Simulation summary

With r2SCAN, we obtain for monoclinic MnLaOSe₂ [C2/m, no. 12] a relative change in magnetic moment per unit volumetric strain, (dM/M)/(dV/V) of 0.48 and a bulk modulus −V(∂P/∂V) of 86.0 GPa.

Calculations on tetragonal AlFeMnS₄ [P4₁22, no. 91] with r2SCAN yield a relative change in magnetic moment per unit volumetric strain, (dM/M)/(dV/V) of 0.40 and a bulk modulus −V(∂P/∂V) of 81.2 GPa.